Simulation summary

Task: estimate the r2SCAN result for Lu2ZrO5 in Cmcm.
Answer: shear elastic modulus 57.4 GPa, elastic modulus (E) 154 GPa, Poisson's ratio 0.34, crystal density 7.24 g/cm³, bulk modulus −V(∂P/∂V) 159 GPa and elastic anisotropy (universal index) 1.5

Task: estimate the HSE06 + SOC result for scandium tin selenide (ScSnSe$_{3}$) in Cmc2$_{1}$.
Answer: conductivity-to-relaxation-time ratio (undoped, a direction, 300 K) 140 ×10¹⁸ per Ω m s, conductivity-to-relaxation-time ratio (undoped, a direction, 600 K) 140 ×10¹⁸ per Ω m s, conductivity-to-relaxation-time ratio (undoped, a direction, 900 K) 140 ×10¹⁸ per Ω m s, σ$_{b}$/τ (undoped, 300 K) 4.1 ×10¹⁸ per Ω m s, σ$_{b}$/τ (undoped, 600 K) 4.1 ×10¹⁸ per Ω m s and σ$_{b}$/τ (undoped, 900 K) 4.1 ×10¹⁸ per Ω m s

Q: What does r2SCAN give for lanthanum cobalt silicide (LaCo$_{3}$Si$_{2}$) in P6/mmm?
A: The interband contribution to ε$_{2}$ at 0.5 eV is 36, the interband contribution to ε$_{2}$ at 0.75 eV is 50, the interband contribution to ε$_{2}$ at 1 eV is 34, the interband contribution to ε$_{2}$ at 1.25 eV is 23, the interband contribution to ε$_{2}$ at 1.5 eV is 19 and the interband contribution to ε$_{2}$ at 2 eV is 13.

Task: estimate the r2SCAN result for magnesium gallium aluminum oxide (MgGaAlO$_{4}$) in P4$_{1}$22.
Answer: magnitude of e²qQ/h at the Ga site 5.25 MHz, highest pure quadrupole resonance frequency of gallium 2.78 MHz, principal component of the electric field gradient at the aluminum site -0.67 ×10²¹ V/m², EFG asymmetry parameter η at the Al site 0.85, magnitude of e²qQ/h at the Al site 2.37 MHz and highest pure quadrupole resonance frequency of aluminum 0.642 MHz

Task: estimate the r2SCAN result for B2 Ce3 Ir2 N3 in I4/mmm.
Answer: plasma frequency 2.33 eV, v$_{F}$,rms 2.38 ×10⁵ m/s, electrical resistivity times electron MFP 30.3 ×10⁻¹⁶ Ω m², smallest intraband plasma frequency 1.59 eV, ħω_p (max) 2.62 eV and figure of merit ρλ along the optimal transport axis 24.8 ×10⁻¹⁶ Ω m²

Q: What does HSE06 give for Ag1 B1 Ge1 O4 in I$\bar{4}$?
A: The formation energy per atom is -1.68 eV/atom.

Q: What does r²SCAN with HSE06 band edges give for S vacancy in CuZn3InS5 in P1 (site 1a at 0.37 0.2 0.4, in the growth that favours it most) (remark: further charges may be stable)?
A: The formation energy in the +2 charge state with the Fermi level at the valence band maximum is 0.48 eV, the formation energy in the +1 charge state with the Fermi level at the valence band maximum is 1.89 eV and the formation energy in the 0 charge state with the Fermi level at the valence band maximum is 2.48 eV.

Task: estimate the rVV10 result for vanadium telluride (V$_{3}$Te$_{2}$) in I4/mmm.
Answer: average DOS within approximately ±0.2 eV of the Fermi level 0.803 states/eV per atom, Hill-averaged shear modulus G$_{H}$ 25.91 GPa, Young's modulus E in the Hill approximation 67.76 GPa, C$_{11}$ 155.3 GPa, C$_{12}$ 68.40 GPa and C$_{13}$ 19.30 GPa

Q: What does r2SCAN give for intermetallic DyPtSn in P$\bar{6}$2m?
A: The DOS at E$_{F}$ is 0.29 per eV per atom.

Q: What does r2SCAN give for palladium bismuth telluride (Pd$_{9}$Bi$_{2}$Te) in P4/mmm?
A: The (ρλ)_max (worst transport axis) is 14.9 ×10⁻¹⁶ Ω m².

Task: estimate the r²SCAN+U result for Bi2 Ni1 O12 Pb2 Ti3 in P1.
Answer: convex hull distance ΔE$_{hull}$ 22 meV atom⁻¹, crystal density 7.71 g/cm³ and E$_{form}$ (SOC) -2.151 eV/atom

Q: What does r²SCAN+rVV10 give for C4H12AgNSe5 in Cc?
A: The H 1s electron count per atom (filled states) is 0.6, the mean energy of the filled hydrogen 1s states measured from the valence band edge is -6.82 eV, the Se 4p electron count per atom (filled states) is 4.2 and the mean energy of the filled selenium 4p states measured from the valence band edge is -2.98 eV.

Q: What does r²SCAN+U give for manganese niobium oxide (Mn$_{4}$Nb$_{2}$O$_{9}$) in Cc?
A: The average Bader charge of Mn is 1.55 e, the average Bader charge of Nb is 2.82 e and the average Bader charge of O is -1.32 e.

Q: What does r2SCAN give for the (110) surface plane of ordered Ta$_{0.625}$Nb$_{0.375}$ in P4/mmm (11.6 Å film)?
A: The nearest-neighbor distance averaged over all atoms is 2.781 angstrom, the film thickness measured between the outermost atomic centers is 9.277 angstrom and the shortest interatomic distance is 2.741 angstrom.

Q: What does r2SCAN give for MnPt15Zn4 in P4/mmm?
A: The DOS at E$_{F}$ is 0.80 per eV per atom.

Q: What does r²SCAN+rVV10 give for Ti$_{3}$InN(100) with a zirconium disilicide (010) overlayer?
A: The ideal work of separation (W$_{sep}$) is 3.91 J/m², the closest atomic contact across the interface is 1.90 angstrom and the ΔΦ (ZrSi$_{2}$ relative to Ti$_{3}$InN) is 1.75 eV.